* Dy3FeGe3 (space group C2/m), partner: Mg(0001), face: (0 0 1): r²SCAN+rVV10 r2SCAN+rVV10 work of adhesion Wad with Mg(0001) 1.53 J/m2, wetting ratio with the magnesium (0001) surface calculated using r2SCAN with the rVV10 van der Waals correction 1.081